r2SCAN with HSE06 band edges gives a Si-on-Sb substitution (Si(Sb)) in InSbO4 (indium antimonate) (space group P21/c) an E(0/-) - E_VBM of 1.32 eV and an E_CBM - E(0/-) of 1.41 eV. PBE0 predicts that P on Si's site in HfSiO4 (space group I41/amd) (remark: some electrons of P_Si(-3) may be the host's own) has an E(-/3-) - E_VBM of 6.89 eV. HSE06 gives Ge on La's site next to interstitial O in hexagonal La2O3 (space group P-3m1) an E(3+/2+) - E_VBM of 0.76 eV, an E_CBM - E(3+/2+) of 4.54 eV, an E(2+/+) - E_VBM of 0.89 eV, an E_CBM - E(2+/+) of 4.42 eV, an E(+/-) - E_VBM of 1.68 eV and an E_CBM - E(+/-) of 3.63 eV. HSE06 predicts that the Ba self-interstitial (Ba(i)) in CaAl2Si2-type BaMg2As2 (remark: further charges may be stable) has an E(2+/+) - E_VBM of 1.57 eV, an E_CBM - E(2+/+) of 0.10 eV, an E(+/0) - E_VBM of 1.64 eV and an E_CBM - E(+/0) of 0.03 eV.